C₁₄H₂₂CuN₄ [P1̄], at 0.5 GPa / HSE06+D3(BJ) (remark: doubtful: the cell isn't fully relaxed) / electron band mass 4.40 m₀
AgCl₆Cs₂Ho [Fm3̄m] / r2SCAN+rVV10 / electron band mass 0.39 m₀
BaTmAgSe3 [Cmcm] / r2SCAN+rVV10 / electron band mass 0.63 m₀
AgInSeSO8 [Cm] / HSE06 / electron band mass 0.48 m₀
ordered AlAs₀.₆Sb₀.₄ [Imm2] / TM / electron band mass 0.33 m₀
BiGaO₃ [R3c] / r2SCAN / electron band mass 0.56 m₀
AgAuK₂Te₄Zr [C222] / BLYP / electron band mass 0.35 m₀
CsCm₂Ti₂NbO₁₀ [Cm] / r2SCAN / electron band mass 0.65 m₀
Br₈GeLi₆ [Fm3̄m] / r2SCAN / electron band mass 0.55 m₀
SO₂ (sulfur dioxide) [Aea2], at 1 GPa / GLLB-SC / electron band mass 2.54 m₀
Ba2VO3(PO4) [Cm] / r2SCAN / electron band mass 6.70 m₀
MgICl [P21/m] / r2SCAN+rVV10 / electron band mass 0.37 m₀
CsNaO₄Zn₃ [Cm] / r2SCAN / electron band mass 0.31 m₀
Ca₂NiO₆Rh [C2/m] / r2SCAN+U / electron band mass 2.00 m₀
C10H6Cl4O2P2 [P21] / r2SCAN+rVV10 / electron band mass 9.60 m₀
Tb2NpN4 [Pbam] / r2SCAN / electron band mass 1.30 m₀
YVO₄ (yttrium orthovanadate) [Cmcm] / r2SCAN / electron band mass 1.50 m₀
O₆Pb₂SnZr [Pmm2] / HSE06 / electron band mass 0.35 m₀
Ba(O2)2 [P21/c] / r2SCAN / electron band mass 7.30 m₀
rhombohedral antimony selenide / r2SCAN+rVV10 / electron band mass 0.15 m₀; vs experimental value: Sb2Se3 (Pnma): electron mass 2.2 m_e
K₂Pt(CN)₆ (potassium hexacyanoplatinate(IV)) [P3̄1m] / r2SCAN / electron band mass 9.70 m₀
Cs₂Pt₃Te₄ [Fmmm] / mTASK (remark: doubtful) / electron band mass 0.88 m₀
VO(SO₄)·3H₂O [P2₁/c] / r2SCAN+U+rVV10 / electron band mass 38.00 m₀
ordered Na₀.₅Li₁.₅PbO₃ [C2/m] / r2SCAN / electron band mass 0.39 m₀
Li6AsSb [P-6m2] / r2SCAN / electron band mass 0.30 m₀
ordered BaMo₀.₅W₀.₅O₄ [I4̄] / PBEsol / electron band mass 1.89 m₀
CdAl₂O₄ (cadmium aluminate) [Imma], +4.5% biaxial strain in the (001) plane / HSE06 / electron band mass 0.31 m₀
IrSSb [Pca2₁] / r2SCAN / electron band mass 0.70 m₀
AgPtAuF6 [P-31c] / r2SCAN / electron band mass 0.62 m₀
ErPuRb₂Te₄ [P2/m] / r2SCAN+rVV10 / electron band mass 12.00 m₀
LaGaSe2 [Pmc21] / r2SCAN+rVV10 / electron band mass 0.67 m₀
FeMnO₄Si [Pnma] / r2SCAN+U / electron band mass 1.80 m₀